First-principles data

Compound & Symmetry & Functional & Volume of the unit cell [Å³] & Number of formula units Z & Volume per atom [Å³] \\
\hline
Ni$_{2}$ZrAl & No. 225 & MS2 & 224.3 & 4 & 14.02 \\